DFT results

At the DFT (r2SCAN) level, the Ti 2p core level of Ti6AlBi (Amm2) (reference: titanium, in space group 194) shows a binding energy with respect to EF of 453.36 eV, a BE shift of -0.44 eV, an initial-state CLS of -0.30 eV and a BE shift due to core-hole screening of -0.14 eV. At the DFT (r2SCAN) level, the S 2p core level of Pd4S (P-421c) (reference: 2H-TaS2, in space group 194) shows a binding energy with respect to EF of 163.38 eV, a BE shift of 2.57 eV, an initial-state CLS of 2.94 eV and a BE shift due to core-hole screening of -0.38 eV.